Simulation summary

r2SCAN+rVV10 predicts that the tin arsenide Sn$_3$As$_4$ (space group P$\bar{4}$3m) has a VBM-referenced center of mass of the occupied As 4p partial DOS of -2.53 eV. r²SCAN gives YAgSeS (space group Cmm2) a hole effective mass along the b axis of 0.57 m0, an effective mass of holes in the c direction of 0.65 m0 and an effective mass of holes in the a direction of 0.69 m0. r²SCAN gives Ba2ZnMoN4 (space group Pmmn) a first-order pressure coefficient of the electronic gap of 13.5 meV/GPa, a calculated volumetric deformation potential of the energy gap of -1.23 eV, a calculated direct-gap volume deformation potential a$_V$ of -1.26 eV and a bulk modulus of elasticity of 90.8 GPa. r2SCAN+rVV10 gives the potassium lithium protactinium bromide KLi$_2$PaBr$_8$ (space group C2/m) an E_above_hull of 75 meV per atom, a cohesive energy per atom of 3.54 eV per atom, a crystal density of 3.83 g cm⁻³ and a ΔH$_f$ (incl. SOC) of -1.641 eV per atom. r2SCAN+rVV10 predicts that the rubidium lutetium selenide RbLuSe$_2$ (space group P6$_3$/mmc) has a V$_{zz}$ at the Rb nucleus of -6.68 ×10²¹ V/m², a Rb-site field-gradient asymmetry parameter of 0.00, a Rb quadrupolar coupling constant C$_Q$ (absolute value) of 21.6 MHz, a highest pure quadrupole resonance frequency of rubidium of 10.8 MHz, a V$_{zz}$ at the Lu nucleus of 2.35 ×10²¹ V/m² and a Lu-site field-gradient asymmetry parameter of 0.00. r²SCAN predicts that the Ba-Cu-Al compound BaCu$_2$Al$_3$ (space group Cmcm) has a reflectance at a wavelength of 450 nm of 58 %, a reflectance at a wavelength of 550 nm of 57 %, a reflectance at a wavelength of 633 nm of 57 % and a reflectance at a wavelength of 650 nm of 57 %. r²SCAN predicts that La$_2$Sc$_2$Si$_2$N (space group I4/mmm) has a normalized volume derivative of the magnetic moment, (V/M)(dM/dV) of 1.02 and a bulk modulus of elasticity of 82.7 GPa. SOGGA predicts that the Ir-Cu-Al-Ga compound Ir$_6$Cu$_6$Al$_{11}$Ga (space group P1) (short dopant–dopant distance) has a density of states within about 0.4 eV of the Fermi energy of 0.096 states/eV per atom. r2SCAN+rVV10 predicts that Sc2OCl2 (space group C2/m) has a 46 component of the elastic stiffness tensor in Voigt notation of -5.1 GPa. r2SCANh predicts that ilmenite-type CuVO$_3$ (space group R$\bar{3}$) (uniaxial strain ε = +1.5% along [0001]) has a calculated band gap E$_g$ of 1.26 eV. r²SCAN predicts that the barium gold oxide Ba$_4$AuO (space group P2$_1$/m) has a G of 6.8 GPa, a Young's modulus (Y) of 17.8 GPa, a ν of 0.30, a crystal density of 4.47 g cm⁻³, a bulk modulus of elasticity of 14.6 GPa and an A$_U$ of 2.0. r2SCAN+U gives Eu(SCN)$_2$ (space group C2/c) a Curie point of 3.1 K, a mean-field ordering temperature of 4.4 K, a T$_{CW}$ of 4.4 K, a spin-wave stiffness constant D of 1.3 meV Å² and an exchange stiffness of 0.03 pJ/m.